Crystal  Symmetry  Theory  Result
FePtAgCu  No. 119  vdW-DF2  cell volume V (8 atoms) 127.4 Å³
La2Au4GaSn3  No. 115  r²SCAN  cell volume V 235.1 Å³; number of formula units Z 1
CrFeAs  Pnma  r²SCAN  cell volume V (Z = 4) 175.3 Å³
half-Heusler LuNiSb  -  PET-OMat-S (machine-learned potential)  cell volume V 244.8 Å³; number of formula units Z 4; volume per atom 20.40 Å³